First-principles data

crystal, symmetry, method, result
GaAl2P3, No. 156, GGA-PBEsol, unit cell volume 122.1 Å³; number of atoms in the cell 6
antifluorite sodium selenide, -, GGA-PBEsol, unit cell volume (12 atoms) 310.4 Å³; volume per atom 25.87 Å³
Cd2SeS, I-42d, HSE06 hybrid DFT, unit cell volume 434.1 Å³; number of formula units Z 4
Zr2Al3C4, No. 156, r2SCAN meta-GGA, unit cell volume (Z = 1) 108.5 Å³; volume per atom 12.05 Å³
aluminum telluride, No. 109, mBEEF, unit cell volume (Z = 4) 731.5 Å³
ThCBr, No. 14, r2SCAN+rVV10, unit cell volume 282.5 Å³; number of atoms in the cell 12; volume per atom 23.54 Å³
ScPd5Ag2, No. 139, MACE-MPA-0 (machine-learned potential), unit cell volume 263.9 Å³; number of formula units Z 2
HgGaTeI, No. 156, PET-OMat-S+D3(BJ) (machine-learned potential), unit cell volume 131.8 Å³; number of atoms in the cell 4